Crystal	Symmetry	Functional	Result
GeSe	R3̄m	rVV10	volume of the conventional unit cell (hexagonal axes) 302.9 Å³; number of atoms in the cell 12
SrSb₂Te₁₀	C222₁	r2SCAN	cell volume 1955 Å³; number of atoms in the cell 52
SrPtO₃	Cmcm	PBEsol	conventional cell volume 245.4 Å³; number of formula units Z 4; volume per atom 12.27 Å³
InGa3P3Bi	R3m	MACE-MPA-0 (machine-learned potential)	unit cell volume (hexagonal axes, 24 atoms) 584.1 Å³